First-principles data

| formula | symmetry | functional | computed E_g [eV] |
|---|---|---|---|
| CS₂ | C2/c, monoclinic | M06-SX | 3.96 |